Calculated properties

[r2SCAN+D3(BJ)] BiTaO4 [Cm]: ΔH_f = -2.35 eV per atom
[r2SCAN] Sr3Ag9Ga2 intermetallic [Immm]: partial DOS of Sr 4d states at E_F per eV and Sr atom = 0.48, partial DOS of Ag 4d states at E_F per eV and Ag atom = 0.043, partial DOS of Ga 4s states at E_F per eV and Ga atom = 0.059, partial DOS of Ga 4p states at E_F per eV and Ga atom = 0.90
[PBEsol] Cd2Mg2S3Se [Cmm2]: total energy with respect to the Amm2-ordered phase = -0.839 meV atom⁻¹
[r2SCAN+rVV10] barium yttrium sulfide (BaYS2) [R3m]: percentage of solar radiation absorbed by an opaque slab = 60 %, T_lum (film thickness 10 nm) = 88 %, width of the photon-energy range with hyperbolic dispersion = 0.16 eV, average interband ε₂ between 800 and 2500 nm = 7.8
[r2SCAN+rVV10] sodium copper rhenium chloride (NaCuReCl6) [P2_1]: volume = 23.1 Å^3/atom
[r2SCAN shifted to the HSE06 gap] Rb2Na3InO4 [Pnnm]: refractive index n along [100] at λ = 589 nm = 1.77, b-axis refractive index at 589 nm = 1.75, refractive index at 589 nm for light polarized along c = 1.76
[SevenNet-0 (machine-learned potential)] Al2Li2SeTe3 [C2] (remark: without LO-TO splitting): highest phonon wavenumber at q = 0 (without LO–TO splitting) = 341 1/cm
[r2SCAN] YZrSi2 [Amm2]: ε′(633 nm) = 6.4, imaginary part of the dielectric function at 633 nm = 16
[PBEsol] BN4PSi [R3]: electron effective mass m* = 1.55 m_e
[PBEsol+D3] AlAs3Ga5Sb3 [P3m1], neutral arsenic on the gallium site (site 3 of 5), 48-atom host supercell, chemical potentials taken from the elemental phases (remark: doubtful: it includes the strain energy of another functional's geometry): defect formation enthalpy ΔH_f = 1.42 eV
[r2SCAN] InGa14Bi [Amm2]: density of electronic states at ε_F = 0.40 per eV per atom
[PBEsol] rubidium silver indium fluoride (RbAgInF6) [C2] (remark: without LO-TO splitting): highest phonon wavenumber at q = 0 (without LO–TO splitting) = 479 1/cm